Computed values

Formula; Space group; Case; measured; Functional; Remark; Result
Na₄OBr₂; I4/mmm, #139; -; -; r²SCAN; -; "vibrational free energy (50 K) 30 meV/atom; vibrational free energy (100 K) 25 meV/atom; vibrational free energy (200 K) 3 meV/atom; vibrational free energy (298 K) -30 meV/atom; vibrational free energy (600 K) -173 meV/atom; vibrational free energy (1000 K) -422 meV/atom"
CoNiSi₄; P4/mmm, #123; -; -; r²SCAN; -; "plasma energy 5.8 eV; root mean square Fermi speed 0.98 ×10⁶ m/s; states of both spins at Fermi level 0.17 per eV per atom; electron phonon coupling lambda 0.22; transport electron phonon coupling 0.21; phonon energy below which half of the transport coupling lies 37 meV"
Ge₂Sb₄SeTe₇; Pm, #6; +2.25% shear deformation between [010] and [001]; -; B3LYP; doubtful; calculated band gap 0.82 eV
Rb₂In₂SnO₆; C2/m, #12; -; -; HSE06; -; calculated band gap 3.79 eV
YBiGeO₅; Pbca, #61; -; -; r²SCAN shifted to the HSE06 gap; -; "refractive index at long wavelengths 2.00; electronic permittivity 4.01; refractive index at 589 nm 2.05; birefringence at long wavelengths 0.012; birefringence at 589 nm 0.014; Abbe number 31"
Si₀.₈₈B₀.₁₂OxNy glass (N/(N+O) = 0.8); -; -; -; r²SCAN with HSE06's shift; a learned potential made the glass; "calculated Tauc gap 4.689 eV; refractive index at 633 nm 1.956"
As₈Ge₄₄Se₃₁Te₁₇ glass; -; -; -; r²SCAN+rVV10; a learned potential made the glass; density 5.01 g/cm³
Ca₂AtBr₃; R3̄m, #166; -; -; HSE06; -; calculated band gap 4.72 eV
Rb5AuSb2; R-3m; -; -; r²SCAN+rVV10 shifted to the HSE06 gap; -; "calculated onset above band gap 0.53 eV; onset of direct absorption at 10 per μm 2.20 eV; direct absorption at 589 nm 2.0 per μm; efficiency of an ideal solar cell 0.5 μm thick by direct absorption 17.4 %"
Ni7SnAs2; I4/mmm; -; -; r²SCAN; -; states at the Fermi level 0.53 per eV per atom
dreyerite (BiVO₄); -; -; density = 6.25 g/cm³ (dreyerite, X-ray); r²SCAN; -; "density 6.26 g/cm³; energy above competing phases -61 meV/atom; cohesive energy 5.17 eV/atom"
La4Cu3Sb8; I-42m; -; -; r²SCAN+rVV10; -; "absorption of a small sphere in water (400 to 700 nm) 14 μm²/μm³; absorption of a small sphere in water (700 to 1350 nm) 8.0 μm²/μm³"
Hf₀.₅Ta₀.₅O₂.₂₅ glass; -; -; -; r²SCAN+rVV10; a learned potential made the glass; "Cahill-Pohl minimum thermal conductivity at 300 K 0.87 W/(m K); Cahill-Pohl minimum thermal conductivity at high temperature 0.95 W/(m K); longitudinal speed of sound 4.57 km/s; transverse speed of sound 2.37 km/s"
InPbI₂Br; Cm, #8; -; -; HSE06; -; calculated band gap 2.16 eV
CuPO₃; Pbcm, #57; -; -; r²SCAN+rVV10; -; formation energy -1.65 eV/atom
AgInP₂Se₆; P3̄1c, #163; -; -; r²SCAN; -; "Frohlich binding (hole) 29 meV; Frohlich binding (electron) 11 meV"
Ag₂VO₂(AsO₄); P1̄, #2; excess electron self-trapped as a small polaron; -; r²SCAN; -; "trapping energy 0.31 eV; level below conduction band 0.83 eV; distortion energy 0.52 eV; hopping barrier 0.09 eV"
scheelite-type HoCrO₄; -; -; -; r²SCAN+U; -; net moment without 4f moments 0.00 μB per formula unit
LuH3; P-3c1; -; -; r²SCAN; -; calculated band gap 0.00 eV
Ti₅N₄; C2/c, #15; -; -; r²SCAN; -; volume 10.5 Å³/atom
film of orthorhombic Sr₂SnS₄ (010) on orthorhombic BaMgF₄ (010); -; -; -; r²SCAN+rVV10; -; "work of separation 0.61 J/m²; shortest distance across 2.55 Å; interface dipole 0.07 eV"
CrMn₃Rh₁₂; P4/mmm, #123; -; -; r²SCAN; -; states at the Fermi level 0.97 per eV per atom
Ti₂Nb₂C₃N (112̄0); R3̄m, #166; d_slab = 7.7 Å; -; PBEsol; -; surface energy 3.39 J/m2
interface of In₀.₃₁₂₅Al₀.₆₈₇₅As₀.₁₂₅Sb₀.₈₇₅ with AlAsSb (Sb content 56.25%) on InAs(001); -; -; -; HSE06 with spin–orbit coupling; -; "hole barrier from the first layer into the second 0.343 eV; calculated first layer's gap 1.295 eV; calculated second layer's gap 1.336 eV"